First-principles data

Crystal	Symmetry	Method	Result
Cu3SiSeS3	Cm	DFT-r2SCAN	C46 -0.2 GPa
monoclinic GaLiBr3	P2_1/m	r2SCAN+rVV10	C44 12.3 GPa; C55 8.7 GPa; C66 11.9 GPa; C15 0.4 GPa; C25 1.4 GPa; C35 1.6 GPa
tetragonal Ga5Ir4Ru	P4/mmm	DFT-r2SCAN	C11 386 GPa; C12 174 GPa; C13 171 GPa; C33 392 GPa; C44 84.2 GPa; C66 86.6 GPa
tetragonal Ag5Sc4Sr	P4/mmm	DFT-r2SCAN	C11 96.3 GPa; C12 60.3 GPa; C13 56.6 GPa; C33 110 GPa; C44 30.8 GPa; C66 41.1 GPa
orthorhombic CaSr2P2	Ibam	r2SCAN+rVV10	C11 71.9 GPa; C12 40.2 GPa; C13 23.0 GPa; C22 88.4 GPa; C23 22.5 GPa; C33 59.0 GPa
tetragonal CuSmP2	I4/mmm	DFT-r2SCAN	C11 210 GPa; C12 49.7 GPa; C13 70.1 GPa; C33 182 GPa; C44 74.2 GPa; C66 62.5 GPa
tetragonal CaGeSe2	P4/mmm	DFT-r2SCAN	C11 107 GPa; C12 45.9 GPa; C13 17.9 GPa; C33 133 GPa; C44 22.5 GPa; C66 61.1 GPa
monoclinic Fe2BaF8	C2	r2SCAN+U and HSE06	C11 104 GPa; C12 45.6 GPa; C13 40.6 GPa; C22 99.7 GPa; C23 45.4 GPa; C33 115 GPa
orthorhombic FeY2Si4	Amm2	DFT-r2SCAN	C11 202 GPa; C12 39.0 GPa; C13 65.6 GPa; C22 190 GPa; C23 43.7 GPa; C33 101 GPa
novgorodovaite (Ca2(C2O4)Cl2·2H2O)	-	DFT-r2SCAN	C46 0.6 GPa
La3Al2VO9	C2/m	r2SCAN+U	C11 348 GPa; C12 120 GPa; C13 141 GPa; C22 389 GPa; C23 109 GPa; C33 363 GPa
tetragonal Al8Co4Zr	I4/mmm	DFT-r2SCAN	C11 330 GPa; C12 80.7 GPa; C13 64.8 GPa; C33 320 GPa; C44 82.6 GPa; C66 101 GPa
triclinic CdRbGeAs2	P-1	r2SCAN+rVV10	C44 22.7 GPa; C55 15.4 GPa; C66 19.2 GPa; C14 -0.4 GPa; C15 2.7 GPa; C16 -1.5 GPa
tetragonal Ga2Ag6Ca	P4/mmm	DFT-r2SCAN	C11 96.0 GPa; C12 65.3 GPa; C13 75.5 GPa; C33 109 GPa; C44 43.0 GPa; C66 29.2 GPa
monoclinic PdZr2Ge2	C2/m	DFT-r2SCAN	C44 81.2 GPa; C55 80.9 GPa; C66 79.3 GPa; C15 3.9 GPa; C25 6.5 GPa; C35 2.4 GPa
monoclinic Sc6GeSe2S3	C2/m	DFT-r2SCAN	C44 75.1 GPa; C55 74.8 GPa; C66 58.9 GPa; C15 -20.0 GPa; C25 20.1 GPa; C35 0.4 GPa